Simulation summary

formula	symmetry	theory	result
La2PtN2	I4/mmm, tetragonal	MACE-MPA-0 (machine-learned potential)	cell volume 179.7 Å³; number of formula units Z 2
Cs2LiScCl6	P-3m1	r²SCAN+rVV10	cell volume V 273.7 Å³; number of atoms in the cell 10
Sr4RhAu	P4/mmm, tetragonal	PBEsol	unit cell volume (6 atoms) 198.3 Å³
In7GaSe4S4	P3m1, trigonal	rev-vdW-DF2	cell volume V 443.3 Å³; number of atoms in the cell 16; volume per atom 27.71 Å³
MgLaPd2Al	I-4m2, tetragonal	MS2	unit cell volume (Z = 2) 203.1 Å³
Zn6MgS6Se	R3m	r²SCAN	cell volume V (hexagonal axes, 42 atoms) 858.4 Å³; volume per atom 20.44 Å³
CuBS2	Pca21, orthorhombic	r²SCANh	unit cell volume 450.6 Å³; number of atoms in the cell 32
MoPt3	P4/mmm, tetragonal	MS-PBEl	volume of the unit cell 59.60 Å³; number of atoms in the cell 4; volume per atom 14.90 Å³
Sc2ZrAuCu2Al3	Amm2, orthorhombic	r²SCAN	unit cell volume 310.8 Å³; number of atoms in the cell 18
Sr3NiO	Pm-3m, cubic	PET-OMat-S (machine-learned potential)	cell volume (Z = 1) 133.3 Å³
MoPtSi	F-43m, cubic	PBE	cell volume V 207.6 Å³; number of formula units Z 4; volume per atom 17.30 Å³
alpha-NiS	P63/mmc	PBEsol	unit cell volume (Z = 2) 51.00 Å³
RbSnBr3	P4/mbm, tetragonal	r²SCAN+rVV10	volume of the unit cell (10 atoms) 366.3 Å³
Rb2AgNbSe4	Fddd	PBEsol	cell volume 1997 Å³; number of atoms in the cell 64
CuHgAs	P63mc, hexagonal	SOGGA	cell volume V (6 atoms) 124.8 Å³; volume per atom 20.80 Å³
Zn2Sn2AsSb3	C2, monoclinic	SevenNet-l3i5 (machine-learned potential)	cell volume V (16 atoms) 496.4 Å³